Calculated properties

Q: What does PBEsol give for hexagonal Mg2Rh (P-62m)?
A: The unit cell volume is 149.8 Å³, the number of formula units Z is 3 and the volume per atom is 16.64 Å³.

Q: What does r2SCAN give for hexagonal Li2AlNbO4 (P63/mmc)?
A: The unit cell volume is 141.9 Å³ and the number of formula units Z is 2.